{"formula": "SiNF", "sg": "Pmn2₁", "xc": "derived from diffusion Monte Carlo on cohesion (with LDA's fixed nodes) and from the RPA on formation and cohesion (on r²SCAN's orbitals)", "RPA underestimate of E_coh [eV/atom]": 0.25}
{"formula": "NaAl(CO₃)(OH)₂ (sodium aluminum hydroxycarbonate)", "sg": "Imma", "xc": "derived from diffusion Monte Carlo on cohesion (with LDA's fixed nodes) and from the RPA on formation and cohesion (on r²SCAN's orbitals)", "RPA underestimate of E_coh [eV/atom]": 0.25}
{"formula": "SrAl₄O₇ (strontium dialuminate)", "sg": "C2/c", "xc": "derived from diffusion Monte Carlo on cohesion (with LDA's fixed nodes) and from the RPA on formation and cohesion (on r²SCAN's orbitals)", "RPA underestimate of E_coh [eV/atom]": 0.28}
{"formula": "SrMg₂P₂", "sg": "P3̄m1", "xc": "derived from diffusion Monte Carlo on cohesion (with LDA's fixed nodes) and from the RPA on formation and cohesion (on r²SCAN's orbitals)", "RPA underestimate of E_coh [eV/atom]": 0.08}